DFT results

Rh-Ir-Pt compound RhIrPt2 [F222, no. 22] by PBEsol+DMFT -> linear specific heat coefficient γ 13.308 mJ/(mol K²)
ordered Hf0.5Zr0.5Mo2 [F-43m, no. 216] by PBEsol+DMFT -> linear specific heat coefficient γ 3.939 mJ/(mol K²)